Calculated properties

According to optB88-vdW, CaAg2S2 [P-3m1, no. 164] has a unit cell volume (5 atoms) of 104.0 Å³ and a volume per atom of 20.80 Å³.

At the HSE12s level, WPO4 [Amm2, no. 38] shows a unit cell volume of 183.5 Å³ and a number of atoms in the cell of 12.

According to r2SCAN+rVV10, CsK2MgBr5 [Immm, no. 71] has a unit cell volume (18 atoms) of 615.2 Å³.

At the DFT-PBEsol level, NaCNS [Pnma, no. 62] shows a unit cell volume of 300.9 Å³ and a number of atoms in the cell of 16.

According to HSE06+D3(BJ), SnWS4 [R3m] has a unit cell volume (hexagonal axes) of 340.2 Å³ and a number of atoms in the cell of 18.

According to r2SCAN+rVV10, NaCa3MgOs2Si2 [P4/nmm] has a unit cell volume (Z = 2) of 449.1 Å³.

According to hybrid DFT (HSE06), CsCaCO3F [P-6m2, no. 187] has a unit cell volume (7 atoms) of 114.8 Å³.

At the DFT (r2SCAN) level, ordered K2.5Rb0.5Au2Br0.5Cl0.5 [Imm2, no. 44] shows a unit cell volume (24 atoms) of 736.5 Å³ and a volume per atom of 30.69 Å³.

At the hybrid DFT (HSE06) level, TiCrC2 [R3m] shows a unit cell volume (hexagonal axes, 12 atoms) of 107.7 Å³.

At the hybrid DFT (HSE06) level, Mg2Hg2Se3Te [R3m, no. 160] shows a unit cell volume (hexagonal axes) of 708.9 Å³, a number of formula units Z of 3 and a volume per atom of 29.54 Å³.

According to DFT (r2SCAN), Pd3BiSb2 [Cmcm, no. 63] has a unit cell volume of 510.5 Å³, a number of formula units Z of 4 and a volume per atom of 21.27 Å³.

According to DFT (r2SCAN), Ag2Ga2GeO6 [C2/m, no. 12] has a unit cell volume of 278.0 Å³ and a number of formula units Z of 2.